With r2SCAN with HSE06's shift, we obtain for melt-quenched amorphous Si0.344C0.656:H (36 at.% H, 2.080 g/cm3) (remark: a learned potential made the glass; this method failed a lab check: refractive index) a refractive index at 633 nm of 2.173.